Simulation summary

tetragonal barium titanate by PBE+U (remark: doubtful) -> volume of the unit cell (Z = 1) 67.14 Å³
CsMnPO4 [Pnma, #62] by PBE+U -> unit cell volume (28 atoms) 528.6 Å³
Sr2ZrPbO6 [P4/mmm, #123] by DFT (LDA) -> unit cell volume 143.2 Å³, number of formula units Z 1
YAg4Ga [F-43m, #216] by optB88-vdW -> volume of the unit cell 475.1 Å³, number of atoms in the cell 24
Hg3ZnSTeSe2 [Amm2, #38] by DFT-HSE06 -> conventional cell volume 455.2 Å³, number of formula units Z 2
ordered Sc0.25Ga0.25Al0.25In0.25N [Pm, #6] by optB88-vdW -> cell volume V (8 atoms) 106.1 Å³, volume per atom 13.27 Å³
GeSi2O6 [C2, #5] by rigid-ion Morse (force field) -> volume of the unit cell (Z = 2) 247.3 Å³
chalcopyrite copper indium telluride by DFT-PBEsol -> cell volume V 473.8 Å³, number of formula units Z 4
K2NiF4-type Rb2MgF4 [I4/mmm] by r2SCAN+rVV10 -> conventional cell volume (Z = 2) 221.9 Å³
ordered Hf0.2Ti0.8Ni3 [P4/m, #83] by BEEF-vdW -> unit-cell volume 243.8 Å³, number of atoms in the cell 20
C10H22O2 [P21/c, #14] by r2SCAN+rVV10 -> volume of the unit cell 482.1 Å³, number of formula units Z 2
Zr2C [C2/m] by DFT-PBEsol -> cell volume V (Z = 2) 100.6 Å³
VFeNiSi [F-43m, #216] by DFT-r2SCAN -> volume of the conventional unit cell (16 atoms) 182.1 Å³, volume per atom 11.38 Å³
potassium fluoride (KF) [Fm-3m, #225] by revPBE+D3 -> unit cell volume 158.3 Å³, number of formula units Z 4
ordered In0.75Al0.25P [P-4m2, #115] by DFT-PBEsol -> volume of the unit cell 192.3 Å³, number of atoms in the cell 8
SrAuCuGe2 [I-4m2, #119] by DFT-r2SCAN -> conventional cell volume 199.6 Å³, number of formula units Z 2